Computed values

VMo₂O₆ (P4₂/mnm, no. 136) by time-dependent LDA → main peak position of the TDDFT energy-loss function 27.3 eV